{"formula": "TlCeP2S6", "sg": "P21/c", "xc": "r²SCAN", "number of electrons in occupied 6s states per Tl atom": 2.0, "mean energy of the filled thallium 6s states measured from the valence band edge [eV]": -4.31, "number of electrons in occupied 6p states per Tl atom": 0.8, "number of electrons in occupied 5d states per Ce atom": 1.6, "number of electrons in occupied 4f states per Ce atom": 1.2, "mean energy of the filled cerium 4f states measured from the valence band edge [eV]": -0.17}
{"formula": "La4IrAu2", "sg": "C2/m", "xc": "r²SCAN", "number of electrons in occupied 5d states per La atom": 2.1, "occupied La 5d band centre relative to EF [eV]": -2.05, "number of electrons in occupied 4f states per La atom": 0.2, "occupied La 4f band centre relative to EF [eV]": -2.20, "number of electrons in occupied 5d states per Ir atom": 8.0, "occupied Ir 5d band centre relative to EF [eV]": -2.87}